Simulation summary

When MnOF$_2$ (P2$_1$/c) is calculated with r2SCAN+U, the unit cell volume (Z = 4) is 210.4 Å³.

We ran DFT-PBE on Mg2TbCo9 (#194) and found that its volume of the unit cell is 324.5 Å³, its number of atoms in the cell is 24 and its volume per atom is 13.52 Å³.

When CAl4Cl6O (R3m) is calculated with HSE06+D3(BJ), the unit-cell volume (hexagonal axes) is 921.4 Å³ and the number of formula units Z is 3.

We ran vdW-DF-cx on ordered Hg$_{0.5}$Zn$_{0.5}$I$_2$ (Pban) and found that its volume of the conventional unit cell (12 atoms) is 453.2 Å³ and its volume per atom is 37.77 Å³.